1. monoclinic CsKCd2SPo2 (No. 8): PBEsol aggregate compressional wave velocity V_P 2.169 km/s, polycrystalline transverse sound velocity 1.153 km/s, Debye temperature from elastic wave velocities 116.3 K
2. Ti3MnPt12 (Im-3m): MACE-MPA-0 (machine-learned potential) aggregate compressional wave velocity V_P 4.733 km/s, polycrystalline transverse sound velocity 2.481 km/s, Debye temperature from elastic wave velocities 332.6 K
3. cubic Cu3PSe4 (copper selenophosphate) (No. 215): HSE06 aggregate compressional wave velocity V_P 4.290 km/s, polycrystalline transverse sound velocity 2.194 km/s, Debye temperature from elastic wave velocities 266.0 K
4. monoclinic BaSr3Li3AgAs4 (No. 8): PBEsol aggregate compressional wave velocity V_P 4.343 km/s, polycrystalline transverse sound velocity 2.662 km/s, Debye temperature from elastic wave velocities 303.1 K
5. monoclinic Sc6As3Te2Se (No. 12): PBEsol aggregate compressional wave velocity V_P 5.312 km/s, polycrystalline transverse sound velocity 3.104 km/s, Debye temperature from elastic wave velocities 369.4 K
6. half-Heusler HfIrBi (F-43m): PET-OMAD-S (machine-learned potential) aggregate compressional wave velocity V_P 3.514 km/s, polycrystalline transverse sound velocity 1.676 km/s, Debye temperature from elastic wave velocities 201.3 K
7. rhombohedral BaSr2H3O3Br3 (No. 146): PBEsol aggregate compressional wave velocity V_P 3.400 km/s, polycrystalline transverse sound velocity 1.632 km/s, Debye temperature from elastic wave velocities 202.0 K
8. orthorhombic ordered In0.2Ga0.2Al0.6Sb (No. 44): HSE06 aggregate compressional wave velocity V_P 4.443 km/s, polycrystalline transverse sound velocity 2.546 km/s, Debye temperature from elastic wave velocities 269.9 K
9. tetragonal CrFePt2 (No. 119): PBEsol aggregate compressional wave velocity V_P 4.904 km/s, polycrystalline transverse sound velocity 2.705 km/s, Debye temperature from elastic wave velocities 376.9 K
10. orthorhombic Ru2NiPtO8 (No. 71): PBEsol aggregate compressional wave velocity V_P 6.657 km/s, polycrystalline transverse sound velocity 3.328 km/s, Debye temperature from elastic wave velocities 513.3 K
11. cubic Hf2RuRh (No. 225): PET-OMAD-S (machine-learned potential) aggregate compressional wave velocity V_P 4.277 km/s, polycrystalline transverse sound velocity 1.892 km/s, Debye temperature from elastic wave velocities 248.6 K
12. rhombohedral Sr3In3Sn2GeH3 (No. 146): PBEsol aggregate compressional wave velocity V_P 3.809 km/s, polycrystalline transverse sound velocity 2.290 km/s, Debye temperature from elastic wave velocities 266.0 K
13. cubic LiBa2NbO6 (No. 225): PBEsol aggregate compressional wave velocity V_P 4.687 km/s, polycrystalline transverse sound velocity 2.294 km/s, Debye temperature from elastic wave velocities 321.9 K
14. ZnCu7 (Fm-3m): MACE-MPA-0 (machine-learned potential) aggregate compressional wave velocity V_P 4.590 km/s, polycrystalline transverse sound velocity 2.242 km/s, Debye temperature from elastic wave velocities 325.2 K
15. HfTaGa (Ima2): PBEsol aggregate compressional wave velocity V_P 4.735 km/s, polycrystalline transverse sound velocity 2.766 km/s, Debye temperature from elastic wave velocities 350.8 K
16. monoclinic ordered Hf0.5Ti0.5TaN (No. 6): PBEsol aggregate compressional wave velocity V_P 5.766 km/s, polycrystalline transverse sound velocity 3.263 km/s, Debye temperature from elastic wave velocities 456.9 K
17. orthorhombic Sc2ZnAl3 (No. 25): PBEsol aggregate compressional wave velocity V_P 7.056 km/s, polycrystalline transverse sound velocity 4.400 km/s, Debye temperature from elastic wave velocities 554.7 K
18. cubic Hf2MnRu (No. 225): PET-OMat-S (machine-learned potential) aggregate compressional wave velocity V_P 4.469 km/s, polycrystalline transverse sound velocity 2.285 km/s, Debye temperature from elastic wave velocities 299.5 K
19. monoclinic TiMoGeSi3 (No. 5): PBEsol aggregate compressional wave velocity V_P 7.502 km/s, polycrystalline transverse sound velocity 4.536 km/s, Debye temperature from elastic wave velocities 620.7 K
20. orthorhombic PdNi5 (No. 65): PBEsol aggregate compressional wave velocity V_P 5.973 km/s, polycrystalline transverse sound velocity 3.154 km/s, Debye temperature from elastic wave velocities 469.8 K
21. cubic KBaBi (No. 216): PET-MAD-S 1.6+D3(BJ) (machine-learned potential) aggregate compressional wave velocity V_P 2.706 km/s, polycrystalline transverse sound velocity 1.500 km/s, Debye temperature from elastic wave velocities 137.1 K
22. filled skutterudite YRu4P12: SevenNet-l3i5 (machine-learned potential) aggregate compressional wave velocity V_P 6.557 km/s, polycrystalline transverse sound velocity 3.070 km/s, Debye temperature from elastic wave velocities 412.4 K